{"formula": "ordered CuTe0.25S0.75", "sg": "Pmn2_1", "xc": "DFT (r2SCAN)", "mean Bader basin volume (Cu) [Å³]": 13.4, "mean Bader basin volume (Te) [Å³]": 30.6, "mean Bader basin volume (S) [Å³]": 22.3}